compound, space group, system, theory, remark, result
CsBe2(BO3)F2, R32, electrons, HSE06 + spin-orbit coupling, -, Seebeck coefficient S at room temperature and doping concentration 1e+18 cm⁻³ -406 μV K⁻¹; Seebeck coefficient S at room temperature and doping concentration 1e+19 cm⁻³ -216 μV K⁻¹; Seebeck coefficient S at room temperature and doping concentration 1e+20 cm⁻³ -69 μV K⁻¹
Ti2CuAl2, R3m, -, EAM (force field), -, volume 16.4 Å3/atom
MnNi2Al3, P4/mmm, "(100) surface, ending in half a plane of Al over MnNi2", r2SCAN meta-GGA, -, perpendicular relaxation of the outermost aluminum atoms away from the slab's central plane -0.06 Å
LaTa4N6, Cmcm, -, r2SCAN meta-GGA, -, unscreened free-electron (Drude) plasma energy 2.95 eV; lowest principal unscreened plasma frequency 1.28 eV; lowest-energy plasmon 15.18 eV; quasi-static Q_LSPR (−ε1/ε2) at 633 nm 0.07; percentage of solar radiation absorbed by an opaque slab 48 %; fraction of daylight transmitted by a 10-nm-thick film 30 %
ordered Cs2Te1.5S1.5, P1, -, r2SCAN+rVV10, -, magnetic moment per atom 0.00 Bohr magnetons per atom
HfZr2CrC4, C2/m, -, PBEsol+DMFT, -, long-time d-shell moment in the paramagnet (maximum over sites) 1.480 μB; maximum equal-time d-shell moment 2.342 μB; quasiparticle mass enhancement factor m*/mb 2.773
ScFeO3, Amm2, lattice parameters set to TiFeO3 values, r2SCAN meta-GGA, -, frequency of the lowest Γ-point optical mode (negative values denote imaginary frequencies) 158.9 cm⁻¹
Hg2SiS4, I-42m, -, HSE06 hybrid DFT, -, formation energy from the elements -0.47 eV/atom
changchengite (BiIrS), -, "Se_S center, in the growth environment that most promotes this defect", r2SCAN with HSE06 band edges, -, "E_f(q = 0, EF = E_VBM) 0.08 eV"
Bi2AsS2, C2/m, T = 300 K, r2SCAN+rVV10, -, lattice thermal conductivity κL in the a direction 1.2 W/(m·K); b-axis lattice thermal conductivity 3.5 W/(m·K); κL along c 1.3 W/(m·K)
RbLiNp2Se4, Cmcm, -, r2SCAN+rVV10, -, magnetic moment per atom 0.00 Bohr magnetons per atom
Ag2Ta4O11, R-3c, -, r2SCAN meta-GGA, -, electron polaron coupling constant α 1.77; electron-polaron binding energy Eb 126 meV; conduction-band polaron mass 0.74 m₀; αh 5.44; binding energy of the hole polaron 403 meV; mean polar LO phonon energy 69 meV
indium(III) chloride (InCl3), C2/m, -, r2SCAN+rVV10, -, E_exf per unit area 11.0 meV/Å²; layer exfoliation energy (ΔE_exf) 49 meV per atom; ionization potential (IP) of the isolated layer 8.54 eV; monolayer electron affinity χ 3.91 eV
C11H10N4, P-1, -, r2SCAN+rVV10, -, average Bader volume per C atom 9.9 Å^3; average Bader volume per H atom 6.2 Å^3; average Bader volume per N atom 13.1 Å^3
RbCr(SO4)2, P-3, T = 300 K, r2SCAN+U, -, cubic force at classical thermal amplitudes (% of harmonic) 13
KGa, Pnma, -, r2SCAN meta-GGA, -, Ga 4s contribution to N(EF) in states per eV per Ga atom 0.016; Ga 4p contribution to N(EF) in states per eV per Ga atom 0.48
Ca3Cu2In4, C2/m, -, r2SCAN meta-GGA, -, interband part of Im ε(ω) at a photon energy of 0.5 eV 46; interband part of Im ε(ω) at a photon energy of 0.75 eV 28; interband part of Im ε(ω) at a photon energy of 1 eV 22; interband part of Im ε(ω) at a photon energy of 1.25 eV 32; interband part of Im ε(ω) at a photon energy of 1.5 eV 27; interband part of Im ε(ω) at a photon energy of 2 eV 19
FeSnWO6, C2/c, -, r2SCAN+U, -, stiffness coefficient c44 114 GPa; stiffness coefficient c55 124 GPa; stiffness coefficient c66 93.7 GPa; stiffness coefficient c15 -4.3 GPa; stiffness coefficient c25 -11.8 GPa; stiffness coefficient c35 3.1 GPa
LiCaRuGa3, R3m, (0001) in-plane biaxial strain of -1.5%, r2SCAN meta-GGA, -, DOS within ~0.2 eV of EF 0.565 states/eV per atom; mean in-plane stress (negative in compression) -2.336 GPa
MgV2S4, C2/m, lattice parameters set to MgV2Se4 values, r2SCAN meta-GGA, -, frequency of the lowest Γ-point optical mode (negative values denote imaginary frequencies) 132.1 cm⁻¹
D019 Fe3Ga, -, "(10-11) slab, top layer 2 Fe, then FeGa", r2SCAN meta-GGA, -, half the trace of the surface stress tensor (tensile positive) 0.7 N/m
TiWAl10, P312, (0001) in-plane biaxial strain of +1%, PBEsol+DMFT, -, long-time d-shell moment in the paramagnet (maximum over sites) 0.403 μB; maximum equal-time d-shell moment 1.697 μB; quasiparticle mass enhancement factor m*/mb 1.167
Cs3KPo2O6, P-3m1, -, r2SCAN+rVV10, -, formation energy from the elements -1.47 eV/atom
Cu2MoI6, R-3, -, SOGGA, doubtful: it includes the strain energy of another functional's geometry, formation energy from the elements -0.28 eV/atom